Computed values

r2SCAN+rVV10 with HSE06 band edges run on CdAg2SiTe4 [I-42m, no. 121], Co-on-Cd substitution finished: (+1/0) charge transition level above the VBM = 0.01 eV, (+1/0) charge transition level below the CBM = 1.11 eV, (0/−1) charge transition level above the VBM = 0.88 eV, (0/−1) charge transition level below the CBM = 0.23 eV
PET-MAD-S 1.6 (machine-learned potential) run on InCu2Ba2 [Immm, no. 71] finished: softest optical mode frequency at q = 0 (negative if unstable) = 68.53 cm⁻¹
MS-PBEl run on Mo2Al3 [C2/m] finished: mean atomic volume = 15 Å³ per atom
DFT-r2SCAN run on Hf2MnAl3 [P63/mmc] finished: ρ × λ (worst axis) = 45.4 ×10⁻¹⁶ Ω m²